compound & space group & functional & wavelength of the reflectance dip [nm] & reflectance R(λ$_{dip}$) [%] \\
\hline
Al$_{8}$Ga$_{2}$Hf & No. 71 & r2SCAN & 470 & 67 \\
Ni$_{16}$Mg$_{6}$As$_{7}$ & No. 225 & r2SCAN & 390 & 42 \\
AgNiSr$_{2}$As$_{2}$ & No. 187 & r2SCAN & 730 & 25 \\
Al$_{3}$AgSr$_{3}$Ge$_{2}$ & No. 189 & r2SCAN & 410 & 52 \\
FeLa$_{2}$N$_{2}$ & No. 139 & r2SCAN & 610 & 26 \\
Sc$_{6}$MgTe$_{8}$ & No. 225 & r2SCAN+rVV10 & 400 & 30 \\
BaAu2BiSb & P21/m & r2SCAN+rVV10 & 520 & 47 \\
InZn$_{2}$Sr$_{2}$ & No. 65 & r2SCAN & 510 & 45 \\
Sn$_{3}$AgPt$_{4}$La$_{2}$ & No. 115 & r2SCAN & 430 & 38 \\
MnCu$_{2}$Sb & No. 123 & r2SCAN & 660 & 55 \\
BiZn & No. 194 & r2SCAN+rVV10 & 600 & 68 \\
La2Ni4GaP3 & P-4m2 & r2SCAN & 640 & 38 \\
Cu$_{4}$Mn & No. 87 & r2SCAN & 420 & 52 \\
AuAgYbSi$_{2}$ & No. 119 & r2SCAN & 420 & 42 \\
Ti6VRh5 & Cmmm & r2SCAN & 440 & 44 \\
Bi$_{3}$Ni & No. 62 & r2SCAN+rVV10 & 540 & 56 \\
Zn$_{3}$Pt$_{2}$ & No. 43 & r2SCAN & 480 & 44 \\
Pt$_{2}$La$_{5}$As & No. 140 & r2SCAN & 480 & 32 \\
Ga$_{2}$Au$_{4}$Mg$_{3}$ & No. 12 & r2SCAN & 530 & 60 \\
PtHfCa & No. 129 & r2SCAN & 420 & 24 \\
Bi$_{3}$Pd$_{4}$Sr$_{2}$Sb & No. 115 & r2SCAN+rVV10 & 490 & 28 \\
ZnCuNiNb & No. 216 & r2SCAN & 740 & 49 \\
Mg$_{4}$Ca & No. 71 & r2SCAN & 710 & 77 \\
Au$_{4}$Sr$_{3}$ & No. 71 & r2SCAN & 550 & 42 \\